Simulation summary

Calculations on Cu2PdO4 (space group C2/m) with r2SCAN+U yield a mean spins with what they induce (Cu) of 1 μB.
Calculations on KMnSe2 (space group P-1) with r²SCAN (remark: With all its spins parallel, the crystal lies 47 meV per spin above this order in r2SCAN+rVV10, which is far less than in the model. So its spins don't follow the model, and none of these values can be relied on) yield a mean spins with what they induce (Mn) of 3.72 μB.
Calculations on LiCrSnCl6 (space group P-31c) with r2SCAN+U yield a mean spins with what they induce (Cr) of 3 μB.
Calculations on NiCu3 (space group Cmmm) with r²SCAN yield a mean spins with what they induce (Ni) of 0.31 μB.
With r²SCAN, we obtain for V4WFe (space group P4/mmm) a mean spins with what they induce (Fe) of 1.95 μB.
Calculations on HfCrCo (space group Imma) with r²SCAN (remark: With all its spins parallel, the crystal lies 117 meV per spin above this order in r2SCAN, which is far less than in the model. So its spins don't follow the model, and none of these values can be relied on) yield a mean spins with what they induce (Cr) of 2.61 μB.
Calculations on C22H24CuN4O4 (space group P-1) with r2SCAN+rVV10 yield a mean spins with what they induce (Cu) of 1 μB.
Calculations on NaRu(CO3)2 (space group R-3) with r²SCAN yield a mean spins with what they induce (Ru) of 1 μB.